Calculated properties

DFT-HSE06 predicts that CrTi5MoN7 (space group R3m) (remark: another spin order may be lower) has a magnetic moment per formula unit of 2.44 μB.

optB88-vdW+SOC predicts that UOsGa$_{5}$ (space group P4/mmm) has a magnetic moment per formula unit of 0.00 μB.